DFT results

Compound & Symmetry & Method & Remark & Result \\
\hline
IrSnCuS$_4$ & Imma & r2SCAN with spin–orbit coupling & The undoped crystal's own electrons and holes change the coefficient by 10 μV/K or more up to 10¹⁹ per cm³ at 900 K, and the second set's often at heavier doping and lower temperature too. Those values hang on the gap, and on giving electrons and holes the same relaxation time. r2SCAN usually makes a gap too narrow. HSE06 gives these bands a gap of 1.54 eV & thermoelectric power of the undoped crystal at 600 K with density-of-states scattering -754 uV/K; thermoelectric power of the undoped crystal at 900 K with density-of-states scattering -520 uV/K \\
P-3m1 SnSe2(0001) on P63mc MgTe(10-10) & - & r2SCAN+rVV10 with HSE06 band edges & - & valence band offset E$_v$(SnSe$_2$) − E$_v$(MgTe) -0.473 eV; conduction band offset E$_c$(SnSe$_2$) − E$_c$(MgTe) -2.32 eV \\
Hf2MoRu & P4/mmm & r2SCAN & - & Hf–Mo nearest-neighbor distance 2.83 Å; Hf–Ru nearest-neighbor distance 2.83 Å \\
LaSb$_3$ & Pm$\bar{3}$m & r2SCAN+rVV10 & - & real part of the dielectric constant at a wavelength of 633 nm -11; Im(ε) at 633 nm 25 \\